DFT results

According to Boltzmann equation in r²SCAN+rVV10, Hg2NpO4 (space group P-1) has an off-diagonal share of the lattice thermal conductivity at 300 K from r2SCAN Boltzmann transport of 6.66 % and a mean relative phonon linewidth at 300 K (BTE, r2SCAN) of 3.47 %.